Computed values

orthorhombic Ba$_{2}$BiInS$_{5}$ (#36), $\mathrm{Va_{Ba}}^{0}$, 4a site (0, 0.11, 0), Ba-rich conditions; r2SCAN+rVV10; change of net moment: 0.0 μB
low-temperature V$_{3}$O$_{5}$, $\mathrm{Va_{O}}^{0}$, 4g (0.42, 0.15, 0.86), oxygen-rich growth; r2SCAN+U; change of net moment: 2 μB
Mn2Sc2O7 (Fd-3m), neutral Mn vacancy, Mn-rich; r2SCAN+U; change of net moment: -3 μB
triclinic Ca$_{2}$Fe$_{3}$O$_{8}$ (#2), $\mathrm{Va_{O}}^{0}$, Wyckoff 2i, x = 0.39, y = 0.17, z = 0.22, oxygen-rich growth; r2SCAN+U; change of net moment: 0.0 μB
Zn4TeSe2S (I-42m), neutral Zn vacancy, Zn-rich; DFT (r2SCAN); change of net moment: 0.0 μB
tetragonal Mg$_{2}$CdZnS$_{4}$ (#121), $\mathrm{Va_{Cd}}^{0}$, Cd-rich; DFT (r2SCAN); change of net moment: 0.0 μB
rhombohedral Sr$_{6}$YCr(BO$_{3}$)$_{6}$ (#148), $\mathrm{Va_{Sr}}^{0}$, Sr-rich; r2SCAN+U; change of net moment: -2 μB
Y2V2O7 (Fd-3m), neutral O vacancy, site 48f at 0.42 0.12 0.12, O-rich; r2SCAN+U; change of net moment: 2 μB
Zn2Si2As3P (C2), neutral Si vacancy, Si-rich; DFT (r2SCAN) (remark: ends as As on Si's site beside a vacancy of As); change of net moment: 0.0 μB
epsilon-MoO$_{3}$, $\mathrm{Va_{Mo}}^{0}$, Mo-rich; r2SCAN+rVV10; change of net moment: 0.0 μB
monoclinic HfS$_{3}$ (#11), $\mathrm{Va_{Hf}}^{0}$, Hf-rich; r2SCAN+rVV10; change of net moment: 0.0 μB
tetragonal Sr$_{2}$MnO$_{4}$ (#139), $\mathrm{Va_{Sr}}^{0}$, Sr-rich; r2SCAN+U; change of net moment: 2 μB
rhombohedral In$_{6}$WO$_{12}$ (#148), $\mathrm{Va_{W}}^{0}$, W-rich; DFT (r2SCAN); change of net moment: 0.0 μB
TiVO4 (C2/m), neutral O vacancy, site 4i at 0.13 0 0.51, O-rich; r2SCAN+U; change of net moment: 2 μB
monoclinic ordered SrTe$_{0.75}$S$_{0.25}$ (#13), $\mathrm{Va_{Sr}}^{0}$, 4g (0.27, 0.38, 0.5), strontium-rich growth; r2SCAN+rVV10; change of net moment: 0.0 μB
tetragonal Ba$_{2}$TiSi$_{2}$O$_{8}$ (#100), $\mathrm{Va_{Si}}^{0}$, Si-rich; DFT (r2SCAN); change of net moment: 0.0 μB